At the rev-vdW-DF2 level, SnPtS2TeSe (space group C2/m) (remark: doubtful: it includes the strain energy of another functional's geometry) shows a mixing energy relative to SnPtS2Te2 and SnPtS2Se2 in the P2/m structure of -1.072 meV per atom.